First-principles data

At the r²SCAN level, amorphous Zr73Al27 (remark: a learned potential made the glass) shows a vibrational entropy at 300 K of 4.16 k_B per atom and a zero-point energy of 31.2 meV/atom. According to r2SCAN+rVV10, amorphous As–Se (27 at.% As and 73 at.% Se) (remark: a learned potential made the glass) has a vibrational entropy at 300 K of 5.17 k_B per atom and a zero-point energy of 25.4 meV/atom. According to r2SCAN+rVV10, amorphous Si50Hf27Al23 oxynitride with 50% N (remark: a learned potential made the glass) has a vibrational entropy at 300 K of 1.73 k_B per atom and a zero-point energy of 93.9 meV/atom. According to r2SCAN+rVV10, amorphous Si74Ba15B11 oxide (remark: a learned potential made the glass) has a vibrational entropy at 300 K of 1.94 k_B per atom and a zero-point energy of 100 meV/atom. According to r2SCAN+rVV10, amorphous AlZrHfOx (Al:Zr:Hf = 63:27:10) (remark: a learned potential made the glass) has a vibrational entropy at 300 K of 1.85 k_B per atom and a zero-point energy of 81.9 meV/atom. At the r2SCAN+rVV10 level, amorphous Sn41Zn34Ga25 oxide (remark: a learned potential made the glass) shows a vibrational entropy at 300 K of 2.48 k_B per atom and a zero-point energy of 66.1 meV/atom. At the r2SCAN+rVV10 level, amorphous HfTaOx (Hf:Ta = 56:44) (remark: a learned potential made the glass) shows a vibrational entropy at 300 K of 2.47 k_B per atom and a zero-point energy of 69.7 meV/atom. At the r2SCAN+rVV10 level, amorphous Sn53Ga38Zn9 oxide (remark: a learned potential made the glass) shows a vibrational entropy at 300 K of 2.35 k_B per atom and a zero-point energy of 69.0 meV/atom. At the r2SCAN+rVV10 level, amorphous Zr-Al-Y-O-N (cation ratio Zr:Al:Y = 57:27:16, N/(N+O) = 0.1) (remark: a learned potential made the glass) shows a vibrational entropy at 300 K of 2.14 k_B per atom and a zero-point energy of 72.4 meV/atom. At the r2SCAN+rVV10 level, amorphous As50Te40Se10 (remark: a learned potential made the glass) shows a vibrational entropy at 300 K of 5.36 k_B per atom and a zero-point energy of 22.7 meV/atom. According to r2SCAN+rVV10, amorphous Hf-Al-O-N (cation ratio Hf:Al = 59:41, N/(N+O) = 0.42) (remark: a learned potential made the glass) has a vibrational entropy at 300 K of 2.14 k_B per atom and a zero-point energy of 76.8 meV/atom. At the r2SCAN+rVV10 level, amorphous C42Si35H23 at 2.383 g/cm³ (remark: a learned potential made the glass) shows a vibrational entropy at 300 K of 1.050 k_B per atom and a zero-point energy of 145 meV/atom. According to r2SCAN+rVV10, amorphous Al32Ta7Te61 oxide (remark: a learned potential made the glass) has a vibrational entropy at 300 K of 2.53 k_B per atom and a zero-point energy of 70.9 meV/atom. According to r²SCAN, amorphous Ni–Co–Zr (54 at.% Ni, 27 at.% Co and 19 at.% Zr) (remark: a learned potential made the glass) has a vibrational entropy at 300 K of 3.85 k_B per atom and a zero-point energy of 33.2 meV/atom. At the r2SCAN+rVV10 level, amorphous Si-Al-O-N (cation ratio Si:Al = 78:22, N/(N+O) = 0.6) (remark: a learned potential made the glass) shows a vibrational entropy at 300 K of 1.37 k_B per atom and a zero-point energy of 106 meV/atom. According to r2SCAN+rVV10, amorphous GeTiSiTaOx (Ge:Ti:Si:Ta = 33:27:24:16) (remark: a learned potential made the glass) has a vibrational entropy at 300 K of 2.16 k_B per atom and a zero-point energy of 82.9 meV/atom. At the r2SCAN+rVV10 level, amorphous Ge36S50Se14 (remark: a learned potential made the glass) shows a vibrational entropy at 300 K of 3.91 k_B per atom and a zero-point energy of 39.0 meV/atom. At the r2SCAN+rVV10 level, amorphous N54Si46 at 2.994 g/cm³ (remark: a learned potential made the glass) shows a vibrational entropy at 300 K of 1.24 k_B per atom and a zero-point energy of 107 meV/atom. According to r2SCAN+rVV10, amorphous zirconium titanium oxide (Zr0.81Ti0.19O2) (remark: a learned potential made the glass) has a vibrational entropy at 300 K of 2.20 k_B per atom and a zero-point energy of 69.7 meV/atom. At the r2SCAN+rVV10 level, amorphous AlZrHfOx (Al:Zr:Hf = 56:26:18) (remark: a learned potential made the glass) shows a vibrational entropy at 300 K of 1.94 k_B per atom and a zero-point energy of 79.9 meV/atom. According to r2SCAN+rVV10, amorphous Zr54Ta27Ti19 oxide (remark: a learned potential made the glass) has a vibrational entropy at 300 K of 2.27 k_B per atom and a zero-point energy of 70.7 meV/atom. At the r2SCAN+rVV10 level, amorphous HfTaOx (Hf:Ta = 51:49) (remark: a learned potential made the glass) shows a vibrational entropy at 300 K of 2.42 k_B per atom and a zero-point energy of 70.4 meV/atom. At the r2SCAN+rVV10 level, amorphous Sn53Ga25In22 oxide (remark: a learned potential made the glass) shows a vibrational entropy at 300 K of 2.42 k_B per atom and a zero-point energy of 67.6 meV/atom. At the r2SCAN+rVV10 level, amorphous Si-B-Al-O-N (cation ratio Si:B:Al = 55:23:22, N/(N+O) = 0.5) (remark: a learned potential made the glass) shows a vibrational entropy at 300 K of 1.37 k_B per atom and a zero-point energy of 111 meV/atom.